First-principles data

Task: estimate the r2SCAN result for tetragonal LaIrPdP2 (space group #129) (remark: metallic, and in good metals electrons carry most of the heat).
Answer: B/G ratio 2.21, compressional wave velocity 5.16 km/s, transverse acoustic velocity 2.74 km/s, v_m 3.07 km/s, Debye temperature θ_D 351 K and minimum phonon thermal conductivity 0.88 W/(m K)

Q: What does r2SCAN give for tetragonal CaHfZn2 (space group #123)?
A: The interband contribution to ε_2 at 3 eV is 11 and the interband contribution to ε_2 at 5 eV is 5.6.

Task: estimate the PET-OMAD-S (machine-learned potential) result for trigonal Au2In2Bi (space group #156).
Answer: elastic constant C11 75.17 GPa, elastic constant C12 74.15 GPa, elastic constant C13 54.70 GPa, elastic constant C33 71.95 GPa and elastic constant C44 11.76 GPa

Q: What does r2SCAN give for orthorhombic Ba(BF4)F (space group #38)?
A: The theoretical volume deformation potential of the minimum direct band gap is -5.08 eV and the inverse volume compressibility is 45.5 GPa.

Task: estimate the HSE06 result for a bromine dopant on a selenium site (Br_Se) in cinnabar-type mercury selenide (space group #154) (remark: further charges may be stable).
Answer: (0/+1) level relative to the valence band maximum 1.41 eV and (0/+1) level's depth below the conduction band minimum 0.01 eV

Q: What does isotropic Eliashberg theory in PBEsol give for CoNi4Zn2Si8 (space group C2/m)?
A: The superconducting critical temperature T_c from the isotropic Eliashberg equations is 0.5 K.

Task: estimate the MACE-MPA-0+D3(BJ) (machine-learned potential) result for a sheet of CdBr2 (remark: without LO-TO splitting).
Answer: highest optical phonon frequency at Γ 175 1/cm

Task: estimate the r2SCAN result for trigonal Ba2Sr3Mg4 (space group #164).
Answer: Ba 5d partial density of states at the Fermi level per eV per Ba atom 1.27 and Sr 4d partial density of states at the Fermi level per eV per Sr atom 0.97

Q: What does r2SCAN give for monoclinic LaTaN3 (space group #8)?
A: The elastic stiffness C44 is 114 GPa, the elastic stiffness C55 is 48.3 GPa, the elastic stiffness C66 is 126 GPa, the elastic stiffness C15 is 34.9 GPa, the elastic stiffness C25 is -4.2 GPa and the elastic stiffness C35 is -0.3 GPa.

Task: estimate the r2SCAN result for trigonal Co2RhIr2 (space group #164).
Answer: ⟨V_Bader⟩(Co) 10.8 Å³, ⟨V_Bader⟩(Rh) 13.1 Å³ and ⟨V_Bader⟩(Ir) 15.0 Å³

Task: estimate the r2SCAN with HSE06 band edges result for an oxygen dopant on a nitrogen site (O_N) in tetragonal Mg3BN3 (magnesium boron nitride) (space group #123) (Wyckoff position 1c at (0.5, 0.5, 0), growth conditions giving the defect its lowest formation energy).
Answer: E_form at the VBM (q = +1) -1.37 eV

Task: estimate the r2SCAN+rVV10 with HSE06 band edges result for a bromine dopant on a selenium site (Br_Se) in monoclinic Tl2HfSe3 (space group #11) (2e site, x = 0.13, y = 0.25, z = 0.69, in the growth limit that most favours the defect).
Answer: formation energy for E_F in the middle of the band gap 0.25 eV

Q: What does HSE06 give for orthorhombic CrHPO3·2H2O (space group #19)?
A: The theoretical smallest direct band-gap energy E_g,dir is 4.51 eV.

Task: estimate the optPBE-vdW result for tetragonal La3LuCu4O4 (space group #107).
Answer: DOS near E_F (about ±0.4 eV) 0.209 states/eV per atom

Task: estimate the r2SCAN result for monoclinic Ti4Rh2Pd3 (space group #12).
Answer: DOS(E_F) 0.79 per eV per atom

Task: estimate the r2SCAN+U and HSE06 result for triclinic BiMgMnO6 (space group #2).
Answer: frequency of the strongest IR mode 518 1/cm, integrated IR intensity (strongest peak) 1255 km/mol, total integrated IR intensity 8994 km/mol and maximum polar-mode LO frequency ω_LO 673 1/cm